DFT results

Hg2CdS3 (space group Imm2) by Stillinger-Weber (force field) -> volume of the conventional unit cell 300.4 Å³, number of atoms in the cell 12
HgRu2Si (space group P4/mmm) by PET-MAD-S 1.6 (machine-learned potential) -> volume of the conventional unit cell (4 atoms) 58.30 Å³
NiAl (space group Cmcm) by SevenNet-l3i5 (machine-learned potential) -> volume of the conventional unit cell (Z = 4) 99.84 Å³, volume per atom 12.48 Å³
nickel phosphorus triselenide (space group R-3) by rev-vdW-DF2 (remark: not the ground state) -> volume of the conventional unit cell (hexagonal axes, 30 atoms) 617.6 Å³
cubic GaMn3 (space group Fm-3m) by DFT-r2SCAN (remark: doubtful) -> volume of the conventional unit cell 233.5 Å³, number of atoms in the cell 16, volume per atom 14.59 Å³
PbSnBeMgAs4 (space group I-4) by DFT-PBEsol -> volume of the conventional unit cell (16 atoms) 402.8 Å³, volume per atom 25.18 Å³
RbFr4P4 (space group Cm) by r2SCAN+rVV10 -> volume of the conventional unit cell (18 atoms) 658.6 Å³, volume per atom 36.59 Å³
SnSe3 (space group P21/m) by optB86b-vdW -> volume of the conventional unit cell (Z = 2) 220.2 Å³
wurtzite ZnS (space group P63mc) by MS2 -> volume of the conventional unit cell 77.96 Å³, number of formula units Z 2, volume per atom 19.49 Å³
lithium tetrathioantimonate (space group I-42m) by r2SCANh -> volume of the conventional unit cell (16 atoms) 347.4 Å³
V5WRu4 (space group P4/mmm) by PET-MAD-S 1.6 (machine-learned potential) -> volume of the conventional unit cell (10 atoms) 136.3 Å³, volume per atom 13.63 Å³
imiterite HgAg2S2 by r2SCAN+rVV10 -> volume of the conventional unit cell (Z = 2) 202.4 Å³